{"compound": "magnesium thioaluminate", "space_group": "R-3m", "method": "r2SCAN+rVV10 with HSE06 band edges", "p type limit above valence band [eV]": 1.12, "n type limit below conduction band [eV]": 0.66}